At the r2SCAN+rVV10 level, Mg5BaSb4 in No. 164 shows a largest principal value of the r2SCAN BTE lattice thermal conductivity tensor at 300 K of 1.38 W m-1 K-1.

According to r2SCAN meta-GGA, Rh2CdO4 in No. 227 has a largest principal value of the r2SCAN BTE lattice thermal conductivity tensor at 300 K of 25.03 W m-1 K-1.

According to r2SCAN meta-GGA, BeZn3S4 in No. 115 (temperature: 300) has a largest principal value of the r2SCAN BTE lattice thermal conductivity tensor at 300 K of 21.67 W m-1 K-1, an average LTC at 300 K excluding isotope scattering, from r2SCAN Boltzmann transport calculations of 21.31 W m-1 K-1, a Γ_4ph/Γ_total of heat-carrying phonons at 300 K (r2SCAN, BTE) of 9.0 %, a phonon mean-free-path at a normalised accumulated thermal conductivity of 0.5 at 300 K (Peierls–Boltzmann equation, r²SCAN) of 234.6 nm, a κph,a (300 K, r2SCAN BTE) of 21.67 W m-1 K-1 and a lattice thermal conductivity along the b axis at 300 K (BTE, r2SCAN) of 21.67 W m-1 K-1.

According to r2SCAN+rVV10, zinc-blende BePo in F-43m (temperature: 300) has a largest principal value of the r2SCAN BTE lattice thermal conductivity tensor at 300 K of 53.58 W m-1 K-1, an average LTC at 300 K excluding isotope scattering, from r2SCAN Boltzmann transport calculations of 53.58 W m-1 K-1, a relative weight of four-phonon processes in the scattering of heat-conducting phonons at 300 K from r2SCAN with van der Waals interactions of 13 %, a phonon mean-free-path at a normalised accumulated thermal conductivity of 0.5 at 300 K (Peierls–Boltzmann equation, r²SCAN) of 164.9 nm, a κph,a (300 K, r2SCAN BTE) of 53.58 W m-1 K-1 and a lattice thermal conductivity along the b axis at 300 K (BTE, r2SCAN) of 53.58 W m-1 K-1.

At the r2SCAN meta-GGA level, Cd2OS in No. 33 (temperature: 300) shows a largest principal value of the r2SCAN BTE lattice thermal conductivity tensor at 300 K of 4.29 W m-1 K-1, an average LTC at 300 K excluding isotope scattering, from r2SCAN Boltzmann transport calculations of 3.91 W m-1 K-1, a Γ_4ph/Γ_total of heat-carrying phonons at 300 K (r2SCAN, BTE) of 19.1 %, a phonon mean-free-path at a normalised accumulated thermal conductivity of 0.5 at 300 K (Peierls–Boltzmann equation, r²SCAN) of 32.8 nm, a κph,a (300 K, r2SCAN BTE) of 3.62 W m-1 K-1 and a lattice thermal conductivity along the b axis at 300 K (BTE, r2SCAN) of 3.60 W m-1 K-1.

Experiment gives ZrNiSn (F-43m) a thermal conductivity of 8.8 W/(m K) (half-Heusler, 298 K). According to r2SCAN+rVV10, half-Heusler zirconium nickel tin in No. 216 (temperature: 300) has a largest principal value of the r2SCAN BTE lattice thermal conductivity tensor at 300 K of 18.72 W m-1 K-1, an average LTC at 300 K excluding isotope scattering, from r2SCAN Boltzmann transport calculations of 20.91 W m-1 K-1, a Γ_4ph/Γ_total of heat-carrying phonons at 300 K (r2SCAN, BTE) of 3.9 %, a phonon mean-free-path at a normalised accumulated thermal conductivity of 0.5 at 300 K (Peierls–Boltzmann equation, r²SCAN) of 49.5 nm, a κph,a (300 K, r2SCAN BTE) of 18.72 W m-1 K-1 and a lattice thermal conductivity along the b axis at 300 K (BTE, r2SCAN) of 18.72 W m-1 K-1.

At the r2SCAN+rVV10 level, magnesium orthostannate in No. 65 (temperature: 300) shows a largest principal value of the r2SCAN BTE lattice thermal conductivity tensor at 300 K of 13.44 W m-1 K-1, an average LTC at 300 K excluding isotope scattering, from r2SCAN Boltzmann transport calculations of 8.34 W m-1 K-1, a Γ_4ph/Γ_total of heat-carrying phonons at 300 K (r2SCAN, BTE) of 8.6 %, a phonon mean-free-path at a normalised accumulated thermal conductivity of 0.5 at 300 K (Peierls–Boltzmann equation, r²SCAN) of 14.7 nm, a κph,a (300 K, r2SCAN BTE) of 5.93 W m-1 K-1 and a lattice thermal conductivity along the b axis at 300 K (BTE, r2SCAN) of 5.17 W m-1 K-1.

According to r2SCAN+rVV10, GeAsSe in No. 52 has a largest principal value of the r2SCAN BTE lattice thermal conductivity tensor at 300 K of 5.24 W m-1 K-1.

According to r2SCAN meta-GGA, BaMg2As2O8 in No. 148 has a largest principal value of the r2SCAN BTE lattice thermal conductivity tensor at 300 K of 4.25 W m-1 K-1.

At the r2SCAN meta-GGA level, CdGe4Si4S in No. 160 (temperature: 300) shows a largest principal value of the r2SCAN BTE lattice thermal conductivity tensor at 300 K of 23.11 W m-1 K-1, an average LTC at 300 K excluding isotope scattering, from r2SCAN Boltzmann transport calculations of 21.10 W m-1 K-1, a Γ_4ph/Γ_total of heat-carrying phonons at 300 K (r2SCAN, BTE) of 12.3 %, a phonon mean-free-path at a normalised accumulated thermal conductivity of 0.5 at 300 K (Peierls–Boltzmann equation, r²SCAN) of 72.5 nm, a κph,a (300 K, r2SCAN BTE) of 23.11 W m-1 K-1 and a lattice thermal conductivity along the b axis at 300 K (BTE, r2SCAN) of 23.11 W m-1 K-1.

According to r2SCAN+rVV10, AlSi2C2N in No. 156 (temperature: 300, grain: 20) has a largest principal value of the r2SCAN BTE lattice thermal conductivity tensor at 300 K of 274.23 W m-1 K-1, an average LTC at 300 K excluding isotope scattering, from r2SCAN Boltzmann transport calculations of 259.13 W m-1 K-1, a Γ_4ph/Γ_total of heat-carrying phonons at 300 K (r2SCAN, BTE) of 1.4 %, a phonon mean-free-path at a normalised accumulated thermal conductivity of 0.5 at 300 K (Peierls–Boltzmann equation, r²SCAN) of 210.9 nm, a κph,a (300 K, r2SCAN BTE) of 274.23 W m-1 K-1 and a lattice thermal conductivity along the b axis at 300 K (BTE, r2SCAN) of 274.23 W m-1 K-1.

According to r2SCAN meta-GGA, breyite (CaSiO3) in P-1 has a largest principal value of the r2SCAN BTE lattice thermal conductivity tensor at 300 K of 3.61 W m-1 K-1.

At the r2SCAN meta-GGA level, yttrium orthovanadate in No. 141 shows a largest principal value of the r2SCAN BTE lattice thermal conductivity tensor at 300 K of 11.51 W m-1 K-1.

According to r2SCAN meta-GGA, rhodium(III) oxide in No. 61 has a largest principal value of the r2SCAN BTE lattice thermal conductivity tensor at 300 K of 49.86 W m-1 K-1.

At the r2SCAN+rVV10 level, zinc-blende CdTe in F-43m shows a largest principal value of the r2SCAN BTE lattice thermal conductivity tensor at 300 K of 5.52 W m-1 K-1.

At the r2SCAN+rVV10 level, praseodymium oxysulfide in No. 164 (temperature: 300) shows a largest principal value of the r2SCAN BTE lattice thermal conductivity tensor at 300 K of 17.73 W m-1 K-1, an average LTC at 300 K excluding isotope scattering, from r2SCAN Boltzmann transport calculations of 15.94 W m-1 K-1, a Γ_4ph/Γ_total of heat-carrying phonons at 300 K (r2SCAN, BTE) of 4.0 %, a phonon mean-free-path at a normalised accumulated thermal conductivity of 0.5 at 300 K (Peierls–Boltzmann equation, r²SCAN) of 80.7 nm, a κph,a (300 K, r2SCAN BTE) of 17.73 W m-1 K-1 and a lattice thermal conductivity along the b axis at 300 K (BTE, r2SCAN) of 17.73 W m-1 K-1.

According to r2SCAN+rVV10, HgBa2Se3 in No. 62 (temperature: 300) has a largest principal value of the r2SCAN BTE lattice thermal conductivity tensor at 300 K of 1.22 W m-1 K-1, an average LTC at 300 K excluding isotope scattering, from r2SCAN Boltzmann transport calculations of 0.96 W m-1 K-1, a Γ_4ph/Γ_total of heat-carrying phonons at 300 K (r2SCAN, BTE) of 8.1 %, a phonon mean-free-path at a normalised accumulated thermal conductivity of 0.5 at 300 K (Peierls–Boltzmann equation, r²SCAN) of 23.4 nm, a κph,a (300 K, r2SCAN BTE) of 0.89 W m-1 K-1 and a lattice thermal conductivity along the b axis at 300 K (BTE, r2SCAN) of 1.22 W m-1 K-1.

According to r2SCAN+rVV10, 2H-lead iodide (temperature: 300) has a largest principal value of the r2SCAN BTE lattice thermal conductivity tensor at 300 K of 1.00 W m-1 K-1, an average LTC at 300 K excluding isotope scattering, from r2SCAN Boltzmann transport calculations of 0.83 W m-1 K-1, a Γ_4ph/Γ_total of heat-carrying phonons at 300 K (r2SCAN, BTE) of 18.6 %, a phonon mean-free-path at a normalised accumulated thermal conductivity of 0.5 at 300 K (Peierls–Boltzmann equation, r²SCAN) of 12.6 nm, a κph,a (300 K, r2SCAN BTE) of 1.00 W m-1 K-1 and a lattice thermal conductivity along the b axis at 300 K (BTE, r2SCAN) of 1.00 W m-1 K-1.

According to r2SCAN meta-GGA, CsY2Ag3Te5 in Cmcm (temperature: 300) has a largest principal value of the r2SCAN BTE lattice thermal conductivity tensor at 300 K of 0.86 W m-1 K-1, an average LTC at 300 K excluding isotope scattering, from r2SCAN Boltzmann transport calculations of 0.66 W m-1 K-1, a Γ_4ph/Γ_total of heat-carrying phonons at 300 K (r2SCAN, BTE) of 14.2 %, a phonon mean-free-path at a normalised accumulated thermal conductivity of 0.5 at 300 K (Peierls–Boltzmann equation, r²SCAN) of 22.3 nm, a κph,a (300 K, r2SCAN BTE) of 0.86 W m-1 K-1 and a lattice thermal conductivity along the b axis at 300 K (BTE, r2SCAN) of 0.51 W m-1 K-1.

According to r2SCAN meta-GGA, CaSrSi in No. 62 has a largest principal value of the r2SCAN BTE lattice thermal conductivity tensor at 300 K of 2.57 W m-1 K-1.

According to r2SCAN+rVV10, HfRaTe3 in No. 62 (temperature: 300) has a largest principal value of the r2SCAN BTE lattice thermal conductivity tensor at 300 K of 1.23 W m-1 K-1, an average LTC at 300 K excluding isotope scattering, from r2SCAN Boltzmann transport calculations of 1.10 W m-1 K-1, a Γ_4ph/Γ_total of heat-carrying phonons at 300 K (r2SCAN, BTE) of 9.7 %, a phonon mean-free-path at a normalised accumulated thermal conductivity of 0.5 at 300 K (Peierls–Boltzmann equation, r²SCAN) of 6.1 nm, a κph,a (300 K, r2SCAN BTE) of 1.12 W m-1 K-1 and a lattice thermal conductivity along the b axis at 300 K (BTE, r2SCAN) of 1.23 W m-1 K-1.

At the r2SCAN+rVV10 level, InCdSbTe in No. 31 (temperature: 300) shows a largest principal value of the r2SCAN BTE lattice thermal conductivity tensor at 300 K of 5.10 W m-1 K-1, an average LTC at 300 K excluding isotope scattering, from r2SCAN Boltzmann transport calculations of 4.67 W m-1 K-1, a Γ_4ph/Γ_total of heat-carrying phonons at 300 K (r2SCAN, BTE) of 23.8 %, a phonon mean-free-path at a normalised accumulated thermal conductivity of 0.5 at 300 K (Peierls–Boltzmann equation, r²SCAN) of 179.0 nm, a κph,a (300 K, r2SCAN BTE) of 5.10 W m-1 K-1 and a lattice thermal conductivity along the b axis at 300 K (BTE, r2SCAN) of 4.11 W m-1 K-1.

At the r2SCAN meta-GGA level, ZnTeO4 in No. 65 (temperature: 300) shows a largest principal value of the r2SCAN BTE lattice thermal conductivity tensor at 300 K of 22.74 W m-1 K-1, an average LTC at 300 K excluding isotope scattering, from r2SCAN Boltzmann transport calculations of 14.91 W m-1 K-1, a Γ_4ph/Γ_total of heat-carrying phonons at 300 K (r2SCAN, BTE) of 18.7 %, a phonon mean-free-path at a normalised accumulated thermal conductivity of 0.5 at 300 K (Peierls–Boltzmann equation, r²SCAN) of 35.6 nm, a κph,a (300 K, r2SCAN BTE) of 16.20 W m-1 K-1 and a lattice thermal conductivity along the b axis at 300 K (BTE, r2SCAN) of 4.97 W m-1 K-1.

According to r2SCAN+rVV10, ordered CdSe0.5S0.5 in No. 160 has a largest principal value of the r2SCAN BTE lattice thermal conductivity tensor at 300 K of 6.01 W m-1 K-1.